DFT results

Task: estimate the r2SCAN result for CaNiRhGe2 (I-4m2).
Answer: imaginary part of the interband dielectric function at 3 eV 12 and imaginary part of the interband dielectric function at 5 eV 5.6

Q: What does r2SCAN give for LaNi2GeSb (P4/nmm)?
A: The density is 8.06 g/cm3 and the bulk modulus (K) is 113 GPa.